Q: What does r2SCAN+rVV10 give for RbKPb$_{2}$Bi$_{2}$ (space group Imm2, orthorhombic)?
A: The occupation n_6p per Pb atom is 2.4, the normalized first moment of the occupied Pb 6p projected density of states about E$_{F}$ is -2.23 eV, the occupation n_6s per Bi atom is 1.8, the normalized first moment of the occupied Bi 6s projected density of states about E$_{F}$ is -10.66 eV, the occupation n_6p per Bi atom is 3.5 and the normalized first moment of the occupied Bi 6p projected density of states about E$_{F}$ is -2.15 eV.

Task: estimate the GGA-PBEsol result for PbGe (space group P6$_{3}$mc, hexagonal) (remark: metallic, and in good metals electrons carry most of the heat; the lattice part leaves out scattering by electrons, so may be too high).
Answer: min. optical phonon freq. at Γ (imag. as negative) 21.50 1/cm, Tr(κ$_{L}$)/3 at room temperature 8.845 W/m·K, in-plane (⊥ c) lattice thermal conductivity at room temperature 8.617 W/m·K and orientation-averaged phonon thermal conductivity at room temperature for isotopically pure material 9.006 W/m·K

Task: estimate the r2SCAN+rVV10 result for CsZnCmS$_{3}$ (space group Cmcm, orthorhombic).
Answer: occupied Cm 5f band center relative to the VBM -1.92 eV, occupation n_3p per S atom 4.9 and barycentre of the filled part of the S 3p band referenced to the valence band edge E$_{v}$ -1.75 eV

Task: estimate the r2SCAN meta-GGA result for La$_{2}$Pt$_{9}$Al$_{16}$ (space group Immm, orthorhombic).
Answer: orbital-resolved DOS at E$_{F}$ for La 5d (eV⁻¹ per La atom) 0.45, orbital-resolved DOS at E$_{F}$ for La 4f (eV⁻¹ per La atom) 0.072, orbital-resolved DOS at E$_{F}$ for Pt 5d (eV⁻¹ per Pt atom) 0.13 and orbital-resolved DOS at E$_{F}$ for Al 3p (eV⁻¹ per Al atom) 0.20

Q: What does r2SCAN meta-GGA give for interstitial Na in amorphous Al2O3 (mean over sites) (remark: the same calculation in HSE06 failed its lab check; a learned potential made the glass)?
A: The trap level E$_{t}$ − E$_{v}$ (+/0) is 4.32 eV.

Q: What does r2SCAN+U and HSE06 give for LaZnFeSnO$_{6}$ (space group Pc, monoclinic)?
A: The static ε$_{r}$ is 18.7.

Task: estimate the r2SCAN meta-GGA result for NiGa$_{4}$Al (space group I4/mcm, tetragonal).
Answer: orbital-resolved DOS at E$_{F}$ for Ni 3d (eV⁻¹ per Ni atom) 0.19, orbital-resolved DOS at E$_{F}$ for Ga 4s (eV⁻¹ per Ga atom) 0.058, orbital-resolved DOS at E$_{F}$ for Ga 4p (eV⁻¹ per Ga atom) 0.11 and orbital-resolved DOS at E$_{F}$ for Al 3p (eV⁻¹ per Al atom) 0.10

Task: estimate the HISS result for D022 VPt3 (space group I4/mmm).
Answer: DOS near E$_{F}$ (about ±0.2 eV) 0.505 states/eV per atom, spin polarisation near the Fermi level 54.27 % and largest local magnetic moment (spin contribution) 2.011 Bohr magnetons
As measured, VPt3 (phase not stated) has an ordered moment of 1 μB (for V, 1.7 K, atomically ordered).

Q: What does r2SCAN+rVV10 give for RhPtBi6 (space group C2/m)?
A: The DOS(E$_{F}$) is 0.55 per eV per atom.

Task: estimate the r2SCAN, for the best-conducting or the mean polarisation result for Ge$_{4}$O$_{7}$F (space group Imm2, orthorhombic).
Answer: photon energy at which the interband ε$_{2}$ reaches 1 for the best-conducting or the mean polarization 0.72 eV and E$_{pl}$ of the lowest plasmon mode (best-conducting or average polarization) 1.81 eV

Task: estimate the HSE06 hybrid DFT result for K$_{2}$AgAuO$_{4}$ (space group Amm2, orthorhombic).
Answer: calculated bandgap energy 2.30 eV

Task: estimate the r2SCAN with HSE06 band edges result for Cl replacing O (ClO) in caesium nitrite (space group P3$_{1}$21, trigonal) (remark: further charges may be stable).
Answer: no. of unpaired electrons for defect charge +1 0.00 and no. of unpaired electrons for defect charge 0 1

Q: What does PBEsol+DMFT give for Mg$_{3}$Ni$_{2}$In$_{2}$ (space group R$\bar{3}$m, rhombohedral)?
A: The largest long-lived d-shell local moment in the paramagnetic state is 0.041 Bohr magnetons, the largest unscreened (instantaneous) d-shell local moment is 0.904 Bohr magnetons and the mass enhancement m*/m is 1.123.

Task: estimate the r2SCAN meta-GGA result for TiPd$_{8}$Sn$_{2}$ (space group C2/m, monoclinic).
Answer: bandgap calculated with spin–orbit coupling (SOC) 0.00 eV

Task: estimate the r2SCAN+D3(BJ) result for C2I4O2Pt2 (space group C2/c) (+1.6% biaxial strain in the (010) plane).
Answer: energy relative to the unstrained structure 0.540 meV/atom and average in-plane stress (tensile positive) 0.183 GPa

Q: What does r2SCAN+U + spin-orbit coupling give for electrons in Ca2W3O8 (space group Cm)?
A: The thermopower S with 1e+18 carriers/cm³ at 900 K is -811 μV K⁻¹, the thermopower S with 1e+19 carriers/cm³ at 900 K is -615 μV K⁻¹, the thermopower S with 1e+20 carriers/cm³ at 900 K is -416 μV K⁻¹ and the thermopower S with 1e+21 carriers/cm³ at 900 K is -213 μV K⁻¹.